[r2SCAN] Sc₃Zn₂Ga₃ (Cmcm): bulk elastic modulus = 90 GPa
[PBEsol] SrCa2As2P (Amm2): bulk elastic modulus = 50 GPa
[r2SCAN] Zr6MoCl12 (R-3): bulk elastic modulus = 21 GPa
[r2SCAN] GdSiBO₅ (P2₁/c): bulk elastic modulus = 155 GPa
[r2SCAN+U+rVV10] MnF₂ (Pa3̄): bulk elastic modulus = 109 GPa; vs experiment: MnF2 (P42/mnm): bulk modulus 88.3 GPa (ultrasonics)
[PBEsol] BeCdHgS₃ (P3m1): bulk elastic modulus = 65 GPa
[SevenNet-l3i5 (machine-learned potential)] MgTiCuZn (F4̄3m): bulk elastic modulus = 89 GPa
[rev-vdW-DF2] Hf3SSe5 (P31m): bulk elastic modulus = 35 GPa
[r2SCAN] YMgPt₂Ga₄ (Amm2): bulk elastic modulus = 110 GPa
[r2SCAN] PrPa2Ni3 (Cmcm): bulk elastic modulus = 93 GPa
[PBEsol] Li2Sc2STe3 (C2): bulk elastic modulus = 28 GPa
[MACE-MPA-0 (machine-learned potential)] CoCu₂In (P4/mmm): bulk elastic modulus = 120 GPa
[r2SCAN+rVV10] Cs₂Mg₃Te₄ (Ibam): bulk elastic modulus = 20 GPa
[r2SCAN] SrCa₂WO₆ (R3): bulk elastic modulus = 111 GPa
[r2SCAN] PdTi₆S₁₂ (C2/m): bulk elastic modulus = 52 GPa
[r2SCAN+rVV10] Ca₂Sb (I4/mmm): bulk elastic modulus = 39 GPa
[PBEsol] PtCu₅Zn₆ (Immm): bulk elastic modulus = 146 GPa
[r2SCAN] CuRuO₃F (P1̄): bulk elastic modulus = 106 GPa
[MACE-MPA-0 (machine-learned potential)] CdSnCl6 (P312): bulk elastic modulus = 21 GPa
[r2SCAN+rVV10] Ca₂Ni₃O₈ (C2/m): bulk elastic modulus = 151 GPa
[MACE-MPA-0 (machine-learned potential)] Pd₃Cd₄ (Immm): bulk elastic modulus = 84 GPa
[r2SCAN] Y4MnS7 (Cm): bulk elastic modulus = 77 GPa
[PET-OMAD-S (machine-learned potential)] Tl₂SnSTe₂ (P3m1): bulk elastic modulus = 43 GPa
[r2SCAN+rVV10] Ba₆Bi₂SbAs (P2₁/c): bulk elastic modulus = 25 GPa
[r2SCAN] AgAsS2 (C2/c): bulk elastic modulus = 23 GPa
[r2SCAN] Sr₂In₃ (Fdd2): bulk elastic modulus = 35 GPa
[r2SCAN] Tl₂Fe₃S₄ (Ibam): bulk elastic modulus = 42 GPa
[r2SCAN+rVV10] Y6BiAs5 (C2/m): bulk elastic modulus = 78 GPa
[r2SCAN+rVV10] CaMgBi₂ (P4/nmm): bulk elastic modulus = 37 GPa
[r2SCAN+rVV10] C2H6CsF2Ga (C2/c): bulk elastic modulus = 11 GPa
[r2SCAN+U] CaMoO₃ (P2₁/c): bulk elastic modulus = 179 GPa
[PBEsol] CoMnS₃ (P2₁/m): bulk elastic modulus = 86 GPa